Y<sub>2</sub>OS<sub>2</sub> [#14]
functional: AM05
calculated direct band gap: 2.557 eV